First-principles data

Q: What does r²SCAN+D4 give for telluronevskite (Bi3TeSe2)?
A: The total spin moment is 0.00 μB/formula unit.

Q: What does r²SCAN+rVV10 give for CaMn2As2 (I4/mmm)?
A: The total spin moment is 0.00 μB/formula unit.

Q: What does r2SCAN meta-GGA give for Ti2VC2 (R-3m) (remark: the magnetic order is undecided)?
A: The total spin moment is 0.69 μB/formula unit.

Q: What does PBE+U give for NaMnIrO4 (P4_322) (remark: another spin order may be lower)?
A: The total spin moment is 3.00 μB/formula unit.